Within PBE+U, Ni<sub>3</sub>AsF<sub>12</sub> (space group Im-3m, cubic) is found to have a volume of the unit cell (Z = 2) of 461.1 Å³ and a volume per atom of 14.41 Å³.

Within MACE-MPA-0 (machine-learned potential), MgBePH (space group P3m1, trigonal) is found to have a unit cell volume (Z = 1) of 48.85 Å³.

Within OFR2, K<sub>2</sub>Cd<sub>2</sub>STe<sub>2</sub> (space group C2/m, monoclinic) is found to have a cell volume V of 450.5 Å³ and a number of atoms in the cell of 14.

Within PBEsol, Li<sub>2</sub>ZnSiSe<sub>2</sub>S<sub>2</sub> (space group C2, monoclinic) is found to have a conventional cell volume (16 atoms) of 329.6 Å³.

Within mBEEF, MgCd2Sn2S5 (space group R-3m) is found to have a unit cell volume (hexagonal axes, 30 atoms) of 648.0 Å³.

Within LDA, Li<sub>2</sub>PtAl (space group F-43m, cubic) is found to have a unit cell volume of 210.3 Å³ and a number of atoms in the cell of 16.

Within PBE, hexagonal WO3 (space group P6/mmm) is found to have a volume of the conventional unit cell (12 atoms) of 180.8 Å³.

Within r2SCAN, NiGa<sub>2</sub> (space group I4/mmm, tetragonal) is found to have a unit cell volume of 177.8 Å³ and a number of atoms in the cell of 12.

Within MACE-MPA-0 (machine-learned potential), ZnLu<sub>2</sub>O<sub>4</sub> (space group I4/mmm, tetragonal) is found to have a volume of the conventional unit cell (14 atoms) of 168.2 Å³.

Within PBE+D3(BJ), W<sub>3</sub>MoSe<sub>12</sub> (space group P4, tetragonal) is found to have a unit cell volume of 443.1 Å³ and a number of formula units Z of 1.

Within r2SCAN, TaWMoAl (space group F-43m) is found to have a cell volume V (Z = 4) of 256.2 Å³.

MnPd<sub>3</sub>Ni<sub>4</sub> (space group I4/mmm, tetragonal) was studied in r2SCAN, where its unit cell volume equals 203.6 Å³ and its number of formula units Z equals 2.